Calculated properties

DFT-r2SCAN gives CrPa2Si2 [No. 12] a volume of 19.4 Å³/atom.
r2SCAN+rVV10 predicts that SnAg2Te3 [No. 9] has a bulk over shear modulus of 3.27, a longitudinal sound speed of 3.04 km/s, a transverse sound speed of 1.42 km/s, a mean sound speed of 1.59 km/s, a Debye temperature of 148 K and a minimum lattice thermal conductivity of 0.32 W/(m K).
r2SCAN+U gives CuPtGe2O7 [C2/m] an energy of formation of -1.34 eV/atom.
r2SCAN+rVV10 gives C9H11O3N [No. 1] a field gradient Vzz (N) of -6.20 ×10²¹ V/m², a field gradient's asymmetry (N) of 0.36, a quadrupole coupling size (N) of 3.06 MHz and a highest NQR line (N) of 2.57 MHz.
r2SCAN+U predicts that Pa4NiO10 [No. 2] has a states at Fermi level with spin-orbit coupling of 0.85 per eV per atom.
DFT-r2SCAN gives manganese(II) metasilicate [No. 15] a net moment of 0.00 μB/atom.
DFT-PBEsol gives Al4AgPt2Ni [No. 47] a density of 9.826 g/cm³, a mean distance to the nearest neighbour of 2.597 Å, a lattice constant a of 3.034 Å, a lattice constant b of 5.936 Å, a lattice constant c of 6.236 Å and a mean distance from the Ni site to its 8 nearest neighbours of 2.560 Å.
DFT-r2SCAN gives α-strontium metagermanate a highest phonon frequency of 895 cm-1, a mean phonon frequency of 346 cm-1, a Debye temperature of the mean phonon frequency of 663 K, a widest phonon gap of 208 cm-1, a zero point energy of 64.3 meV/atom and an isochoric specific heat at 298 K of 0.463 J/(g K).
DFT-r2SCAN predicts that Ir2TiSr6O12 [No. 12] has an electrons per atom (filled shells, Ti 3d) of 2.1, a band centre from the Fermi level (filled shells, Ti 3d) of -4.68 eV, an electrons per atom (filled shells, Ir 5d) of 6.7, a band centre from the Fermi level (filled shells, Ir 5d) of -3.94 eV, an electrons per atom (filled shells, O 2p) of 5.1 and a band centre from the Fermi level (filled shells, O 2p) of -3.72 eV.
DFT-HSE06 gives TiBi12O20 [No. 197] an electronic permittivity of 5.41, a refractive index of 2.33, a birefringence of 0.000, a reflectance below the gap of 0.159 and an electronic polarisability of 75.7 Å³ per formula unit. In the lab, it shows a refractive index of 2.56.
r2SCAN+D3 gives rock-salt YbS [Fm-3m] a TO phonon at Γ of 237 cm⁻¹. Experimentally, it has a zone-centre TO phonon of 203 cm⁻¹ (77 K, IR).
DFT (LDA) predicts that C5H12N2S [No. 14] (at 0.5 GPa) has a calculated smallest direct gap of 3.877 eV.